tetragonal Zn₉GaAl₂ [P4/mmm, no. 123] | r²SCAN | heat of formation 0.05 eV per atom
tetragonal V₃CrPd₁₂ [P4/mmm, no. 123] | r²SCAN | heat of formation -0.25 eV per atom
tetragonal Tl₃Cu₂Br₂Cl₅ [I4/mmm, no. 139] | r2SCAN+U+rVV10 | heat of formation -0.87 eV per atom
orthorhombic Sc₃AgS [Pnma, no. 62] | r²SCAN | heat of formation -0.92 eV per atom
PbOsF6 [R-3] | GGA-PBEsol | heat of formation -1.87 eV per atom
L12 Pt3Pb [Pm-3m] | r²SCAN | heat of formation -0.12 eV per atom
orthorhombic Rb₃OBr [Pnma, no. 62] | r2SCAN+rVV10 | heat of formation -1.48 eV per atom
trigonal Sb₅AsP₆ [P31m, no. 157] | r2SCAN+D3(BJ) | heat of formation 0.14 eV per atom